DFT results

BaMn<sub>2</sub>O<sub>3</sub> (space group Immm)
functional: GW (G0W0@r2SCAN)
calculated least direct gap: 2.62 eV
calculated band gap with spin-orbit coupling: 2.34 eV
quasiparticle weight at valence top: 0.71
quasiparticle weight at conduction bottom: 0.80

PuIBr (space group C2/m)
functional: HSE06
calculated least direct gap: 0.14 eV

Li<sub>3</sub>Sc<sub>3</sub>TcO<sub>8</sub> (space group R-3m)
functional: HSE06
calculated least direct gap: 3.52 eV

CuCo3(PO4)4 (space group Pm)
functional: HSE06
calculated least direct gap: 1.67 eV